With r2SCAN meta-GGA, we obtain for tetragonal La1 Mn1 Rh1 Si2 (I4̄m2) (remark: metallic, and in good metals electrons carry most of the heat) a bulk-to-shear modulus ratio of 1.57, a longitudinal sound velocity vL of 5.75 km/s, a vt of 3.38 km/s, a Debye-averaged speed of sound of 3.74 km/s, a TD of 427 K and a minimal lattice thermal conductivity (k_min) of 1.0 W m-1 K-1.